First-principles data

BaNiFeF7 (Cc) by r2SCAN+U -> mean spins with what they induce (Ni) 2 μB, mean spins with what they induce (Fe) 5 μB
CuZnPtO4 (Imma) by r2SCAN+U -> mean spins with what they induce (Cu) 1 μB
VNiSi (Pnma) by r2SCAN (remark: The state that began with all its spins parallel has moments of quite other sizes, and lies 40 meV per spin above this order in r2SCAN, which is far less than in the model. So its spins don't follow the model, and none of these values can be relied on) -> mean spins with what they induce (V) 1.58 μB
AuZrF6 (P-1) by r2SCAN+rVV10 -> mean spins with what they induce (Au) 1 μB
Rb2AgMnBr5 (Cmc21) by r2SCAN+U+rVV10 -> mean spins with what they induce (Mn) 5 μB
NaFeZr2F11 (C2/m) by r2SCAN+U -> mean spins with what they induce (Fe) 4 μB
Y4GeAs2 (I-42d) by r2SCAN -> mean spins with what they induce (Y) 0.47 μB
(NH4)2ReCl6 (Fm-3m) by r2SCAN+rVV10 -> mean spins with what they induce (Re) 3 μB
CrSeI (Cmcm) by r2SCAN+rVV10 -> mean spins with what they induce (Cr) 3 μB
C12H14CoN4O6 (P-1) by r2SCAN+rVV10 -> mean spins with what they induce (Co) 3 μB
Sr2CoO4 (Cmce) by r2SCAN+U -> mean spins with what they induce (Co) 3 μB
HgFe2Cl8 (C2/m) by r2SCAN+U+rVV10 -> mean spins with what they induce (Fe) 5 μB
NiIn(BO3)2 (P-1) by r2SCAN+U -> mean spins with what they induce (Ni) 1 μB
A-site-ordered perovskite LaCu3Ru4O12 by r2SCAN -> mean spins with what they induce (Cu) 0.54 μB, mean spins with what they induce (Ru) 1.4 μB
FeOs2O8 (P-3) by r2SCAN -> mean spins with what they induce (Fe) 2 μB